formula, symmetry, case, theory, result
MgTeO3·6H2O, R3, -, r2SCAN+rVV10, energy of formation -1.3 eV per atom
sodalite-type Na4Ga3Ge3O12Cl, -, -, r²SCAN, field gradient Vzz (O) 10.0 ×10²¹ V/m²; field gradient's asymmetry (O) 0.55; quadrupole coupling size (O) 6.20 MHz; highest NQR line (O) 1.77 MHz; field gradient Vzz (Cl) 0.00 ×10²¹ V/m²
MgBeZnSe3, P3m1, -, GGA-PBEsol, lowest optical phonon at the zone centre (negative if imaginary) 44.49 cm⁻¹; mean electronic relative permittivity 6.035; long-wavelength refractive index (mean over directions) 2.457; birefringence (extraordinary less ordinary index) -0.017
CeNiB4, I4/mmm, -, r²SCAN, states at the Fermi level 0.69 per eV per atom
La2CuAlS5, Cmc21, temp. 300 K, r²SCAN, cubic forces at classical thermal displacements percent of harmonic 18; four phonon percent of heat carrying phonons scattering 11; tunnelling percent of conductivity 11
Tl2Ag2PuSe4, C2/m, -, r2SCAN+rVV10, energy above hull 0.0 meV/atom; cohesive energy 3.61 eV/atom; density 8.38 g/cm³; formation energy with spin-orbit coupling -0.741 eV/atom
TiW3, Immm, -, r²SCAN, states at the Fermi level per eV per atom of its element (Ti 3d) 0.99; states at the Fermi level per eV per atom of its element (W 5d) 0.49
TiPt6Zn5, C2/m, -, r²SCAN, absorption of a small sphere in water (400 to 700 nm) 13 μm²/μm³; absorption of a small sphere in water (700 to 1350 nm) 4.7 μm²/μm³
Sr4YIn5, P4/mmm, -, r²SCAN, computed band gap 0.0 eV
Y4Ta2Ga3C3, C2/c, -, r²SCAN, mean Bader charge (Y) 1.69 e; mean Bader charge (Ta) 1.45 e; mean Bader charge (Ga) -1.14 e; mean Bader charge (C) -2.08 e
Rh2AgIn, P4/mmm, on the lattice of Rh2ZnIn, PET-OMat-S (machine-learned potential), lowest optical phonon at the zone centre (negative if imaginary) 150.5 cm⁻¹
C22H16N2O8, P-1, -, r2SCAN+rVV10, electron density of states mass 5.6 m_e; effective density of conduction states at 300 K 3.3e+20 per cm³; distance to the next conduction band 0.91 eV; hole mass 20 m_e; hole density of states mass 15 m_e; effective density of valence states at 300 K 1.4e+21 per cm³